Simulation summary

copper aluminum tin selenide CuAlSnSe4 (space group I-4) by DFT (PBEsol) → unit-cell volume 340.2 Å³, number of atoms in the cell 14
Ga2Al2SbAs3 (space group Fmm2) by GFN1-xTB (tight binding) → cell volume (32 atoms) 763.7 Å³, volume per atom 23.87 Å³
GeS2 (germanium disulfide) (space group Pmc21) by r²SCAN+rVV10 → unit-cell volume (Z = 2) 138.1 Å³, volume per atom 23.01 Å³
Y4AlSe2S (space group P2/m) by DFT (r2SCAN) → cell volume V (Z = 1) 193.6 Å³
BaTa2O6 (space group Pbam) by DFT (r2SCAN) → volume of the conventional unit cell 249.5 Å³, number of formula units Z 2
CaB2Te4 (space group Cccm) by DFT (r2SCAN) → conventional cell volume (28 atoms) 755.7 Å³
SrBiO2Cl (space group Cmcm) by rev-vdW-DF2 → cell volume (Z = 4) 399.6 Å³
Al2O3 (aluminum oxide) (space group R3m) by MACE-MPA-0 (machine-learned potential) → cell volume V (hexagonal axes, 15 atoms) 139.5 Å³
Sr2SCl2 (space group Ibam) by DFT (LDA) (remark: doubtful: it relaxed to a cell whose proportions differ from the given one's by over 8%) → unit cell volume 579.5 Å³, number of atoms in the cell 20, volume per atom 28.97 Å³
Y2VIrRh2 intermetallic (space group C2/m) by DFT (r2SCAN) → unit cell volume 212.4 Å³, number of formula units Z 2
1T-PtSe2 (space group P-3m1) by DFT (LDA) → unit cell volume 57.89 Å³, number of formula units Z 1
FrAsH (space group C2/m) by DFT (PBEsol) → unit cell volume 343.9 Å³, number of atoms in the cell 12
Mn6Ni5Cu25 (space group P4/mmm) by DFT (r2SCAN) → unit-cell volume (Z = 1) 421.9 Å³
Hg2SSe (space group P-4m2) by DFT (PBE) → cell volume 115.5 Å³, number of formula units Z 1, volume per atom 28.89 Å³
In2PAs (space group P-4m2) by PET-MAD-S 1.6+D3(BJ) (machine-learned potential) → cell volume (4 atoms) 106.6 Å³, volume per atom 26.65 Å³
Ba4Fe2S4I5 (space group I4/m) by DFT (r2SCAN) → cell volume V (Z = 2) 1001 Å³, volume per atom 33.37 Å³